Q: What does DD-r2SCANH give for neutral Vac_K (14-fold site) in K5AgO2Cl2 (space group Cmmm, no. 65) (30-atom cell)?
A: The calculated widest band gap in the vicinity of the Fermi level is 2.814 eV, the net spin magnetization integrated over the cell is 1 μB and the largest local spin magnetic moment μ_spin is 0.335 μB.

Task: estimate the r²SCAN result for La2Cu4SnGe3 (space group P-4m2, no. 115).
Answer: orbital-resolved DOS at E_F for La 5d (eV⁻¹ per La atom) 0.48, orbital-resolved DOS at E_F for La 4f (eV⁻¹ per La atom) 0.093, orbital-resolved DOS at E_F for Cu 3d (eV⁻¹ per Cu atom) 0.14, orbital-resolved DOS at E_F for Sn 5s (eV⁻¹ per Sn atom) 0.070, orbital-resolved DOS at E_F for Sn 5p (eV⁻¹ per Sn atom) 0.33 and orbital-resolved DOS at E_F for Ge 4s (eV⁻¹ per Ge atom) 0.039